{"compound": "CaPt2B", "space_group": "P6222", "method": "r2SCAN", "unit cell volume [Å³]": 195.1, "number of formula units Z": 3}
{"compound": "Ag8 S3 Se1", "space_group": "Pm-3m", "method": "PBE", "cell volume [Å³]": 248.3, "number of formula units Z": 1}
{"compound": "CoNiCu", "space_group": "C2", "method": "AM05", "conventional cell volume (12 atoms) [Å³]": 127.0}
{"compound": "Zr2AgAl3", "space_group": "R-3m", "method": "EAM (force field)", "unit-cell volume (hexagonal axes, Z = 3) [Å³]": 334.3}